Calculated properties

Mn$_{2}$Ni$_{3}$Ge (space group R$\bar{3}$m) by r2SCAN + spin-orbit coupling => MAE density -0.50 MJ/m³, magnetocrystalline energy -0.12 meV per magnetic atom
B11 TiAu (space group P4/nmm) by MACE-MPA-0 (machine-learned potential) => formation enthalpy -0.43 eV per atom
Be$_{2}$SnSiAs$_{4}$ (space group I$\bar{4}$) by HSE06 => theoretical minimum direct band gap 1.69 eV, theoretical SOC-corrected band gap 1.20 eV, theoretical E$_{g}$^dir (with SOC) 1.57 eV
NiIr2F8 (space group C2/m) by r2SCAN+U shifted to the HSE06 gap => n(0) 2.21, optical permittivity ε$_{opt}$ 4.89, RI at 589 nm 2.56, zero-frequency electronic birefringence Δn(0) 0.735, Δn(589 nm) 1.119, threshold energy for direct absorption of 1 per micrometer 2.13 eV
huntite-type NdFe3(BO3)4 by Boltzmann equation in r2SCAN+U (remark: without scattering by spins) => ratio of maximum to minimum directional lattice thermal conductivity at 300 K from the Boltzmann transport equation with r2SCAN+U 1.16, κ$_{lat}$ along the lowest-conductivity axis (T = 300 K, BTE, r²SCAN+U) 3.53 W/m·K, average lattice thermal conductivity at 300 K (r2SCAN+U) 3.73 W/m·K
tetragonal zinc fluoride (101)/tetragonal bismuth oxyselenide (112) heterostructure by r2SCAN+rVV10 with HSE06 band edges => E$_{v}$(film) - E$_{v}$(substrate) -3.70 eV
alpha-CdP$_{2}$O$_{6}$ by r2SCAN => c-axis electron effective mass 0.51 mₑ, electron effective mass along [010] 0.54 mₑ, a-axis electron effective mass 0.55 mₑ
trinickel silicide/germanium(111) by r2SCAN with HSE06 band edges => n-type barrier height 0.64 eV, p-type barrier height 0.01 eV
Dion–Jacobson CsBa$_{2}$Ta$_{3}$O$_{10}$, N$_{O}$ defect, site 2e at 0 0.5 0.5 by r2SCAN with HSE06 band edges (remark: further charges may be stable) => emission linewidth at 300 K for electron capture by the 0 charge state 0.67 eV
Fe2PtGe (space group P4/mmm) by r2SCAN => formation enthalpy -0.17 eV per atom
PtS$_{4}$F (space group P$\bar{1}$) by r2SCAN + spin-orbit coupling => intrinsic thermopower along the most conductive direction at 900 K 329 uV/K, intrinsic S at T = 900 K along the principal axis with the smallest σ -421 uV/K
Cd$_{2}$TeO (space group P$\bar{4}$m2) by HSE06 (remark: doubtful: it includes the strain energy of another functional's geometry) => ΔE$_{mix}$ vs. F$\bar{4}$3m CdTe and F$\bar{4}$3m CdO 192.6 meV per atom
CaPd$_{6}$Bi (space group P4/mmm) by r2SCAN => interband imaginary permittivity ε″ at 3 eV 10, interband imaginary permittivity ε″ at 5 eV 6.3
ScMnSi (space group P-62m) by r2SCAN => one-dimensional rms displacement of Sc atoms at 0 K 0.045 angstrom, one-dimensional rms displacement of Mn atoms at 0 K 0.043 angstrom, one-dimensional rms displacement of Si atoms at 0 K 0.049 angstrom
KAgP$_{2}$O$_{6}$ (space group P2$_{1}$/c) by r2SCAN shifted to the HSE06 gap => n(0) 1.59, optical permittivity ε$_{opt}$ 2.54, RI at 589 nm 1.61, zero-frequency electronic birefringence Δn(0) 0.023, Δn(589 nm) 0.023, V$_{d}$ 69
LiAg$_{2}$SbSe$_{4}$ (space group I$\bar{4}$) by r2SCAN => directional harmonic mean hole mass ⟨1/m$_{h}$*⟩⁻¹ 0.322 mₑ
Ag$_{2}$PbRuBr$_{8}$ (space group P2/m) by r2SCAN+rVV10 => average volume of silver atoms by Bader partitioning 19.7 Å³, average volume of lead atoms by Bader partitioning 24.5 Å³, average volume of ruthenium atoms by Bader partitioning 14.3 Å³, average volume of bromine atoms by Bader partitioning 32.3 Å³
C18H16S2 (space group P21/c), at 1.5 GPa by SCC-DFTB+LJ (tight binding) (remark: doubtful) => directional harmonic mean hole mass ⟨1/m$_{h}$*⟩⁻¹ 3.963 mₑ
Tl$_{3}$IrF$_{7}$ (space group Cm) by r2SCAN+rVV10 => magnetic moment 0.00 Bohr magnetons per atom
amorphous La58Hf36Si6 oxide by r2SCAN with HSE06's shift (remark: a learned potential made the glass) => theoretical E$_{Tauc}$ 5.434 eV, refractive index at a wavelength of 633 nm 2.027
Ti$_{3}$Nb$_{3}$Bi$_{2}$ (space group R32) by r2SCAN => DOS at E$_{F}$ with SOC 1.03 per eV per atom
Sr$_{6}$NiGa (space group Amm2) by r2SCAN => Fermi-level density of states 0.79 per eV per atom
Tl$_{2}$AgU$_{2}$Se$_{6}$ (space group C2/m) by r2SCAN+rVV10 => U–Se nearest-neighbor distance 2.78 angstrom, Ag–Se nearest-neighbor distance 2.89 angstrom, Tl–Se nearest-neighbor distance 3.23 angstrom
Ag$_{2}$GaBO$_{4}$ (space group I$\bar{4}$) by r2SCAN + spin-orbit coupling (remark: The undoped crystal's own electrons and holes change the coefficient by 10 μV/K or more up to 10¹⁸ per cm³ at 600 K and up to 10¹⁹ at 900 K, and the second set's often at heavier doping and lower temperature too. Those values, of which some even have their sign reversed, hang on the gap, and on giving electrons and holes the same relaxation time. r2SCAN usually makes a gap too narrow. HSE06 gives these bands a gap of 2.03 eV) => undoped Seebeck coefficient at 600 K in the density-of-states scattering model -658 uV/K, undoped Seebeck coefficient at 900 K in the density-of-states scattering model -418 uV/K